Calculated properties

Ba4InBi (C2/c, No. 15); r2SCAN meta-GGA; average QTAIM charge of Ba 0.97 e; average QTAIM charge of In -1.91 e; average QTAIM charge of Bi -1.98 e
BiPdO3 (P2_1/m, No. 11); r2SCAN meta-GGA; second-order elastic constant C11 168 GPa; second-order elastic constant C12 93.2 GPa; second-order elastic constant C13 106 GPa; second-order elastic constant C22 265 GPa; second-order elastic constant C23 96.1 GPa; second-order elastic constant C33 278 GPa
NaAc2OsO6 (P2_1/c, No. 14); r2SCAN meta-GGA; Curie-Weiss temperature θCW -95 K
Mg (0001) [P6_3/mmc] on a Li2AgSb (110) [F-43m] substrate; r²SCAN+rVV10; d_min (film–substrate) 2.72 Å; interface dipole Δ 0.0199 eV